Crystal; Space group; System; Theory; Remark; Result
ferroelectric TaLiO3 (11-20); R3c; 7.7 Å thick layer; LDA; -; surface ionization energy 7.26 eV
Ba3PN; P63/mmc; (10-10) surface; r²SCAN+rVV10; -; surface ionization energy 2.80 eV
ordered Sc0.5Al0.5N (11-20); R3m; 9.7 Å thick layer; vdW-DF-cx; -; surface ionization energy 4.04 eV
ZrSSe; -; atomically thin sheet, parallel-stacked bilayer, Se on top of Zr; LDA; doubtful; ionization energy 5.75 eV
BAl2As2Sb (100); Imm2; 7.8 Å thick layer; LDA; -; surface ionization energy 5.31 eV
Bi3Sb3Se3Te2S4; -; atomically thin sheet; PBEsol; -; ionization energy 5.57 eV
Ba3AsN; P63/mmc; (10-10) surface; r²SCAN+rVV10; -; surface ionization energy 2.94 eV
HfSeTe; -; sheet; r2SCAN; -; ionization energy 5.02 eV
ordered Sn0.5Si0.5O2 (010); Cmmm; 12.9 Å thick layer; HSE06; -; surface ionization energy 8.38 eV
CuPt-ordered Al0.5Ga0.5As (11-20); -; 8.0 Å thick layer; HSE06@PBE; -; surface ionization energy 5.52 eV
α-Mg3Bi2; P-3m1; (11-20) surface, 4.7 Å film; PBE; -; surface ionization energy 4.34 eV
ordered HgS0.5Te0.5 (11-20); R3m; 6.6 Å thick layer; PBE; -; surface ionization energy 5.18 eV